Computed values

Sr3CaMnTi3O12 (Pma2) was studied in r²SCAN+U, where its formation energy equals -3.22 eV/atom. Within r²SCAN+SOC, Hf2TeSe7 (Pm) is found to have a formation energy of -0.82 eV/atom. Within r²SCAN, Au<sub>3</sub>Hf<sub>5</sub> (#123) is found to have a formation energy of -0.45 eV/atom. Y<sub>4</sub>SbTe<sub>3</sub> (#139) was studied in r²SCAN+rVV10, where its formation energy equals -1.54 eV/atom. Within r²SCAN, copper germanium telluride (Cu<sub>2</sub>GeTe<sub>3</sub>) (#62) is found to have a formation energy of -0.06 eV/atom. As measured, Cu2GeTe3 (phase not stated) has a formation enthalpy of -92 kJ/mol (298 K, EMF). Within GGA-PBEsol, Sn10SSeTe8 (C2/m) is found to have a formation energy of -0.29 eV/atom. Au<sub>5</sub>Cu<sub>2</sub>Si (#63) was studied in r²SCAN, where its formation energy equals 0.00 eV/atom. Within r²SCAN, FeMn<sub>3</sub>B<sub>4</sub> (#6) is found to have a formation energy of -0.42 eV/atom.